Calculated properties

r2SCAN linear response, Monte Carlo run on KLaRu2O6 (space group R32), transition: Curie finished: Curie temperature by linear response = 530 K